compound, space group, theory, remark, E_surf [J m⁻²]
Ti3La4O12(11-26) surface, R-3, DFT-r2SCAN, -, 1.1
RhB3S3(110) surface, Cm, DFT-r2SCAN, may be polar, 1.1